We ran r2SCAN+rVV10 with HSE06 band edges on Co2FeAl(110) [Fm-3m]/BAs(110) [F-43m], fit 2 (remark: this method failed a lab check: a barrier's change between two metals on one substrate) and found that its electron barrier is 1.33 eV and its hole barrier is 0.428 eV. We ran r2SCAN with HSE06 band edges on the Ru_Y defect in YAG (Y3Al5O12) and found that its transition level above valence band (0/-1) is 3.95 eV, its transition level below conduction band (0/-1) is 2.31 eV, its transition level above valence band (-1/-2) is 5.26 eV, its transition level below conduction band (-1/-2) is 1.00 eV, its transition level above valence band (-2/-3) is 6.04 eV and its transition level below conduction band (-2/-3) is 0.22 eV. When CsSnBiBr6 (P-31c) is calculated with DFT (r2SCAN), the hole mass (harmonic mean over directions) is 6.375 m_e and the energy relative to the P312 order is -0.127 meV/atom. When InTaO4(11-1) [P2/c]/BaNb2O6(001) [C2221] is calculated with r2SCAN+rVV10 with HSE06 band edges, the valence offset (film less substrate) is -0.26 eV and the conduction offset (film less substrate) is 0.76 eV. We ran DFT (r2SCAN) on YScCF2 (P3m1) and found that its volume is 13 Å³/atom. We ran DFT (r2SCAN) on Ca2Mg3Ag2 (C2/m) (remark: metallic, and in good metals electrons carry most of the heat) and found that its bulk over shear modulus is 1.96, its longitudinal sound speed is 4.39 km/s, its transverse sound speed is 2.42 km/s, its mean sound speed is 2.70 km/s, its Debye temperature is 276 K and its minimum lattice thermal conductivity is 0.61 W/(m K). When Ca2Ir5Si4 (Fmmm) is calculated with DFT (r2SCAN), the shear modulus is 69.1 GPa, the Young's modulus is 180 GPa, the Poisson ratio is 0.30, the density is 10.1 g/cm³ and the hydrostatic bulk modulus is 150 GPa. We ran DFT (r2SCAN) on La3RuAu2 (Cmmm) and found that its states at Fermi level with spin-orbit coupling is 0.64 per eV per atom. We ran DFT (r2SCAN) on YMgScS4 (Imma) and found that its bulk over shear modulus is 2.50, its longitudinal sound speed is 6.06 km/s, its transverse sound speed is 3.09 km/s, its mean sound speed is 3.47 km/s, its Debye temperature is 362 K and its minimum lattice thermal conductivity is 0.84 W/(m K). When Cs3KAg2Sb2 (Pm) is calculated with PET-MAD-S 1.6+D3(BJ) (machine-learned potential), the bulk modulus is 17 GPa. When Mo vacancy in Bi3InMo2O12 (C2/c) is calculated with hybrid DFT (HSE06), the transition level above valence band (-1/-2) is 1.75 eV, the transition level below conduction band (-1/-2) is 2.21 eV, the transition level above valence band (-2/-6) is 2.44 eV and the transition level below conduction band (-2/-6) is 1.51 eV. We ran HISS on Zr2PdAl2 (P4/mbm) and found that its density of states within about 0.2 eV of the Fermi level is 0.260 states/eV per atom.